MgAl (P4/mmm)
functional: r2SCAN+rVV10
total spin moment: 0.00 μB per formula unit

RuOsGe2Si (Pbcn, no. 60)
functional: r2SCAN+rVV10
net magnetic moment: 0.00 μB/formula unit

A-site-ordered perovskite NdCu3Fe4O12
functional: r2SCAN+U
remark: 4f moments left out
total spin moment: 0.00 μB/formula unit

manganese disulfide (MnS2) (R-3m, no. 166)
functional: rVV10
remark: other calculations of this phase find no net moment
total magnetic moment per formula unit: 2.95 Bohr magnetons

LiAgSiTe3 (Cc)
functional: r2SCAN+rVV10
total spin moment per formula unit: 0.00 μB

CoNbTe2 (Pmna, no. 53)
functional: r2SCAN
total magnetic moment per formula unit: 0.00 Bohr magnetons

Rb2AgVTe4 (Fddd)
functional: PBE
magnetic moment: 0.00 μB/formula unit

MnAsS4 (C2/m, no. 12)
functional: r2SCAN
total spin moment per formula unit: 2.25 μB

Y2(O2)3 (R-3c, no. 167)
functional: r2SCAN+rVV10
total spin moment: 0.00 μB/formula unit

TlC6F (P3m1, no. 156)
functional: r2SCAN+rVV10
total magnetic moment: 0.00 μB/formula unit

CrZr3S6 (R-3, no. 148)
functional: r2SCAN
total magnetic moment per formula unit: 0.00 μB

Mg2IrGe (P6_3/mmc, no. 194)
functional: r2SCAN
magnetic moment: 0.00 μB per formula unit

V16Si7CO56 (R-3, no. 148)
functional: r2SCAN
magnetic moment: 0.00 μB per formula unit

2H delafossite cuprous chromite
functional: M11
remark: other calculations of this phase find no net moment
total magnetic moment: 3.0 μB/formula unit

Zr2Ni3Ge4 (Cmce)
functional: r2SCAN
magnetic moment: 0.00 μB/formula unit

AuIn7Ga8Al16O48 (P2, no. 3)
functional: HSE06
magnetic moment: 0.00 μB per formula unit